Computed values

DFT (PBE) run on rhombohedral Y3LaO6 (R3, rhombohedral), +2.4% biaxial strain in the (0001) plane finished: electron effective mass = 0.56 m_0
DFT (PBE) run on hexagonal Ti4TeS3 (P-6m2, hexagonal), +1.5% shear strain between [1-100] and [11-20] finished: computed band gap = 0.00 eV
DFT (r2SCAN) run on triclinic Cd6Ti6O20Te (P1, triclinic) finished: density = 5.83 g/cc, energy relative to the most stable decomposition products = 43 meV atom⁻¹, E_coh per atom = 5.21 eV per atom
r²SCAN+rVV10 run on trigonal CoLiCs2Br6 (P-3m1, trigonal) finished: maximum phonon frequency ω_max at the Gamma point (no NAC) = 327 cm-1, strongest IR peak wavenumber = 327 cm-1, relative contribution of the strongest band to the total infrared intensity = 29 %, IR intensity of the strongest mode = 280 km/mol per formula unit, summed intensity of all IR-active modes per unit volume = 3.26 km/mol per Å³